DFT results

Fr₂UBr₆ in Fm3̄m; r²SCAN+U; Fr-site V_zz: 0.31 ×10²¹ V/m²; electric field gradient asymmetry η at the francium nucleus: 0.00; Br-site V_zz: 6.04 ×10²¹ V/m²; electric field gradient asymmetry η at the bromine nucleus: 0.04; size of the Br NMR quadrupolar coupling C_Q: 45.1 MHz; highest-frequency Br NQR line: 22.6 MHz
Sr₃GeN₃ in R3̄; r2SCAN meta-GGA; lowest optical phonon frequency at Γ (imaginary shown as negative): 89.52 cm^-1; Tr(κ_L)/3 at 300 K: 4.866 W/m-K; lattice thermal conductivity perpendicular to the c axis at 300 K: 5.061 W/m-K; κ_L,c(300 K): 4.475 W/m-K; mean phonon thermal conductivity κ_ph at 300 K, excluding phonon-isotope scattering: 4.886 W/m-K
HoAsS in Pnma; r2SCAN meta-GGA; ε″ (interband, 0.5 eV): 27; ε″ (interband, 0.75 eV): 31; ε″ (interband, 1 eV): 24; ε″ (interband, 1.25 eV): 21; ε″ (interband, 1.5 eV): 27; ε″ (interband, 2 eV): 13
Ba2SrCaSb2O in Immm, holes; HSE06 with spin–orbit coupling; S (300 K, doping 1e+18 cm⁻³): 376 μV K⁻¹; S (300 K, doping 1e+19 cm⁻³): 192 μV K⁻¹; S (300 K, doping 1e+20 cm⁻³): 58 μV K⁻¹
ScMgAuSn in Pmmm, tin-119 Mössbauer spectra; r2SCAN meta-GGA; tin isomer shift referenced to SnO₂ or CaSnO₃: 1.94 mm/s; quadrupole splitting ΔE_Q of Sn: -1.87 mm/s; Sn-site V_zz: 20.3 ×10²¹ V/m²; electric field gradient asymmetry η at the tin nucleus: 0.85
Cr₅NiSe₈ in P2/m; HSE06 hybrid DFT (remark: doubtful); total magnetic moment per atom: 1.00 μB/atom
HfZr₄Zn(110) slab in P4/mmm, 8.9 Å film; BEEF-vdW; vacuum work function: 4.12 eV
Y2CoRuSi2 in P-4m2; r2SCAN meta-GGA; second-order elastic constant C11: 225 GPa; second-order elastic constant C12: 73.8 GPa; second-order elastic constant C13: 68.9 GPa; second-order elastic constant C33: 136 GPa; second-order elastic constant C44: 61.1 GPa; second-order elastic constant C66: 116 GPa
Ti₂Au₃Zn in P3̄m1; r2SCAN meta-GGA; saturation magnetisation μ_0M_s: 0.17 T; electron spin polarisation at ε_F: 34 %
Pt₈In₂P in P4/mmm; r2SCAN meta-GGA; second-order elastic constant C11: 296 GPa; second-order elastic constant C12: 209 GPa; second-order elastic constant C13: 172 GPa; second-order elastic constant C33: 314 GPa; second-order elastic constant C44: 62.4 GPa; second-order elastic constant C66: 115 GPa
KCa(NH₂)₃ in P2₁/c; r2SCAN meta-GGA; K 3p orbital occupancy per atom: 6.0; DOS-weighted average of E − E_VBM over occupied K 3p states: -13.33 eV; N 2p orbital occupancy per atom: 4.5; DOS-weighted average of E − E_VBM over occupied N 2p states: -2.74 eV; H 1s orbital occupancy per atom: 0.4; DOS-weighted average of E − E_VBM over occupied H 1s states: -5.85 eV
YPt2Zn in Pnma; r2SCAN meta-GGA; real dielectric function ε_1(633 nm): 4.2; imaginary part of the dielectric function at 633 nm: 21
Sr₂Pd in Fm3̄m; N12; volume: 34.3 A^3/atom
zircon lutetium orthovanadate; optB88-vdW; formation enthalpy: -3.25 eV per atom
NbCo2B2 in P21/m; r2SCAN meta-GGA; N(E_F): 0.44 per eV per atom
YGaTe₂ in P2₁/m; r²SCAN+rVV10; formation enthalpy: -1.10 eV per atom